{"compound": "NpSrCsBr6", "space_group": "P-31c, no. 163", "method": "r2SCAN+U", "energy above the convex hull [meV per atom]": 32, "density ρ [g/cc]": 3.79}
{"compound": "C8H7CdFO6", "space_group": "P-1", "method": "r2SCAN+rVV10", "energy above the convex hull [meV per atom]": 173, "atomisation energy per atom [eV/atom]": 4.97, "density ρ [g/cc]": 2.43}
{"compound": "TlAgMgSe2", "space_group": "Cmme", "method": "r2SCAN+rVV10", "energy above the convex hull [meV per atom]": 88, "atomisation energy per atom [eV/atom]": 3.23, "density ρ [g/cc]": 6.25, "energy of formation including the spin-orbit interaction [eV/atom]": -0.649}
{"compound": "K2CrO7S", "space_group": "P21/c, no. 14", "method": "DFT-r2SCAN", "energy above the convex hull [meV per atom]": 0.0, "atomisation energy per atom [eV/atom]": 4.48, "density ρ [g/cc]": 2.61}